First-principles data

Ba2CuO2(CO3) (space group No. 121) / DFT-r2SCAN / cell volume: 511.2 Å³ / number of formula units Z: 4 / volume per atom: 14.20 Å³
AgMg2GaSe4 (space group No. 121) / BEEF-vdW / cell volume (Z = 2): 428.5 Å³
Cr4ZnSiC2 (space group P-6m2) / SevenNet-l3i5 (machine-learned potential) / cell volume (Z = 1): 87.04 Å³
wurtzite MgO / rigid-ion Morse (force field) / cell volume: 48.24 Å³ / number of atoms in the cell: 4 / volume per atom: 12.06 Å³
Ca2CoAg (space group P4/mmm) / DFT-PBEsol / cell volume: 85.41 Å³ / number of formula units Z: 1 / volume per atom: 21.35 Å³
CuAl3 (space group No. 139) / AM05 / cell volume: 118.0 Å³ / number of formula units Z: 2
KAg2BN2 (space group I4/mmm) / DFT (LDA) / cell volume (Z = 2): 167.7 Å³
AlBNAs (space group No. 187) / DFT (LDA) / cell volume (Z = 1): 59.28 Å³